{"formula": "Ca3HfZr2Sb6", "sg": "Cm", "xc": "DFT (PBEsol)", "conventional cell volume (Z = 2) [Å³]": 658.8}
{"formula": "NaBaLaBr6", "sg": "P3, no. 143", "xc": "HSE06 hybrid DFT", "conventional cell volume (9 atoms) [Å³]": 278.1}
{"formula": "LaBiO2", "sg": "R-3m", "xc": "r2SCAN+rVV10", "conventional cell volume (hexagonal axes, 24 atoms) [Å³]": 504.0}
{"formula": "RbCuTiS3", "sg": "P21/m, no. 11", "xc": "r2SCAN meta-GGA", "conventional cell volume [Å³]": 261.5, "number of formula units Z": 2, "volume per atom [Å³]": 21.79}
{"formula": "YGa3N4", "sg": "Pmm2, no. 25", "xc": "DFT (PBEsol)", "conventional cell volume (8 atoms) [Å³]": 102.3}
{"formula": "K2PbSnCl6", "sg": "P4/mmm, no. 123", "xc": "PET-MAD-S 1.6 (machine-learned potential)", "conventional cell volume (Z = 1) [Å³]": 348.3, "volume per atom [Å³]": 34.83}
{"formula": "ScGaAl2N4", "sg": "P2/m, no. 10", "xc": "DFT (PBEsol)", "conventional cell volume (8 atoms) [Å³]": 74.60}
{"formula": "C4Cl2F6Te", "sg": "C2/c, no. 15", "xc": "HSE06+D3(BJ)", "conventional cell volume (52 atoms) [Å³]": 906.3, "volume per atom [Å³]": 17.43}
{"formula": "Y3Rh2NiIn3", "sg": "P-62m, no. 189", "xc": "r2SCAN meta-GGA", "conventional cell volume (9 atoms) [Å³]": 185.6}
{"formula": "Ca23PtHf4O32", "sg": "Cmmm, no. 65", "xc": "r2SCAN meta-GGA", "conventional cell volume (Z = 2) [Å³]": 1721, "volume per atom [Å³]": 14.34}
{"formula": "Ag2CrGaF8", "sg": "Cmmm, no. 65", "xc": "DFT (PBEsol)", "conventional cell volume (24 atoms) [Å³]": 338.5}
{"formula": "Mn2Fe5Co", "sg": "P3m1, no. 156", "xc": "SevenNet-l3i5 (machine-learned potential)", "conventional cell volume (8 atoms) [Å³]": 87.32, "volume per atom [Å³]": 10.92}
{"formula": "zinc-blende mercuric selenide", "xc": "CHGNet 0.3.0 (machine-learned potential)", "conventional cell volume [Å³]": 247.2, "number of formula units Z": 4}
{"formula": "(NH4)4(UO2)2(C2O4)3(SCN)2·2H2O", "sg": "P-1", "xc": "r2SCAN+rVV10", "conventional cell volume (56 atoms) [Å³]": 583.5}
{"formula": "nickel gallium oxide", "sg": "P4122, no. 91", "xc": "r2SCAN+U", "conventional cell volume (Z = 4) [Å³]": 282.5}
{"formula": "SnPtS4", "sg": "P2/m, no. 10", "xc": "PBE+D3(BJ)", "conventional cell volume [Å³]": 119.9, "number of formula units Z": 1}
{"formula": "MoCo2As12", "sg": "C2/c, no. 15", "xc": "DFT (PBE)", "conventional cell volume [Å³]": 1096, "number of atoms in the cell": 60, "volume per atom [Å³]": 18.27}
{"formula": "TaCoGe", "sg": "P-43m, no. 215", "xc": "MACE-MPA-0 (machine-learned potential)", "conventional cell volume [Å³]": 193.4, "number of atoms in the cell": 12}
{"formula": "A15 Mo3Ga", "sg": "Pm-3n", "xc": "MACE-MPA-0 (a learned potential that was trained on PBE), at its own relaxed structure and not DFT's", "conventional cell volume [Å³]": 122.9, "number of formula units Z": 2}
{"formula": "AuNCO", "sg": "Cmcm", "xc": "r2SCAN meta-GGA", "remark": "doubtful: two programs disagree under PBEsol", "conventional cell volume (Z = 4) [Å³]": 258.1}
{"formula": "copper zinc tin sulfide", "sg": "Ama2, no. 40", "xc": "r2SCAN meta-GGA", "conventional cell volume (Z = 4) [Å³]": 639.5}
{"formula": "Bi2O2Te", "sg": "I4/mmm", "xc": "DFT (PBEsol)", "conventional cell volume (Z = 2) [Å³]": 198.7}
{"formula": "Au2CuGa", "sg": "P4/mmm, no. 123", "xc": "r2SCAN meta-GGA", "conventional cell volume [Å³]": 61.83, "number of atoms in the cell": 4}
{"formula": "Sc6BiSb2S3", "sg": "C2/m, no. 12", "xc": "HSE06 hybrid DFT", "conventional cell volume (24 atoms) [Å³]": 510.7}
{"formula": "Cu2MgSiO4", "sg": "P-3m1, no. 164", "xc": "rigid-ion Morse (force field)", "conventional cell volume (Z = 1) [Å³]": 87.87}
{"formula": "α-Ti", "sg": "P63/mmc", "xc": "GFN1-xTB (tight binding)", "conventional cell volume (2 atoms) [Å³]": 36.45}
{"formula": "C14 TiFe2", "xc": "DFT (PBEsol)", "conventional cell volume (12 atoms) [Å³]": 141.9}
{"formula": "RbAuPo2", "sg": "P4/mbm, no. 127", "xc": "r2SCAN+rVV10", "conventional cell volume (Z = 2) [Å³]": 293.1}
{"formula": "InAl3N2As2", "sg": "P3m1", "xc": "DFT (PBEsol)", "conventional cell volume [Å³]": 139.6, "number of formula units Z": 1, "volume per atom [Å³]": 17.44}
{"formula": "β-dimolybdenum nitride", "xc": "DFT (PBEsol)", "conventional cell volume [Å³]": 140.9, "number of formula units Z": 4}
{"formula": "TlPb3Se3F", "sg": "P3m1, no. 156", "xc": "rev-vdW-DF2", "conventional cell volume [Å³]": 221.0, "number of formula units Z": 1}
{"formula": "Y3LuNi16Cd4", "sg": "P-43m, no. 215", "xc": "DFT (PBEsol)", "conventional cell volume (24 atoms) [Å³]": 330.5}